DFT results

Compound	Symmetry	Case	Method	Remark	Result	observed
rhombohedral O6Pb2PtZn	R3	ordered R3 structure with 47% unlike-atom pairs	r2SCAN	-	N(E) within ~0.4 eV of EF 0.195 states/eV per atom	-
CuGeSb	P213	-	BEEF-vdW	doubtful	N(E) within ~0.4 eV of EF 0.491 states/eV per atom	-
tetragonal Ga3Ni2V	P4/mmm	-	PBEsol	-	N(E) within ~0.4 eV of EF 0.521 states/eV per atom; maximum phonon frequency at Γ (simulation cell) 313.5 1/cm	-
tetragonal ScZn2Zr	P4/mmm	neutral scandium antisite on the zinc site, supercell of 32 atoms	r2SCAN	-	N(E) within ~0.4 eV of EF 0.815 states/eV per atom	-
L12 CrPt3	Pm-3m	-	WC	-	N(E) within ~0.4 eV of EF 1.097 states/eV per atom; degree of spin polarisation around EF 56.94 %; maximum local spin moment 2.882 μ_B	ordered moment = 2.22 μB (for Cr, 300 K, ordered alloy)
LaCu2Bi2S2O4	C2/m	-	HSE06+D3(BJ)	-	N(E) within ~0.4 eV of EF 0.243 states/eV per atom	-
tetragonal LuPd2Si2	I4/mmm	neutral silicon vacancy, supercell of 25 atoms	optB88-vdW	-	N(E) within ~0.4 eV of EF 0.502 states/eV per atom	-
tetragonal Ba2Nb5O9	P4/mmm	+2.25% (100) biaxial strain, out-of-plane dimension fixed	BLYP	-	N(E) within ~0.4 eV of EF 0.215 states/eV per atom	-